First-principles data

Formula; Space group; Theory; Result
rhombohedral ZnIrOsV; R-3m; r²SCAN; conventional cell volume (hexagonal axes, Z = 6) 323.8 Å³
tetragonal IrCrTa2; P4/mmm; r²SCAN; volume of the unit cell (4 atoms) 61.39 Å³
monoclinic Zr2Y2O7; C2/m; r²SCAN; "cell volume 359.5 Å³; number of atoms in the cell 22"
monoclinic Ta3HfSiGe; C2; SevenNet-0 (machine-learned potential); "unit cell volume 206.9 Å³; number of formula units Z 2; volume per atom 17.24 Å³"
SrAs2S4; P1; r²SCAN+rVV10; "conventional cell volume 178.2 Å³; number of atoms in the cell 7"
tetragonal ZrO2; -; GGA-PBE; cell volume (Z = 2) 69.27 Å³
triclinic SnSiS2Se2; P1; rev-vdW-DF2; "unit cell volume 134.1 Å³; number of formula units Z 1; volume per atom 22.34 Å³"
trigonal Pt2Pd7; P-31m; r²SCAN; "unit cell volume 135.3 Å³; number of formula units Z 1"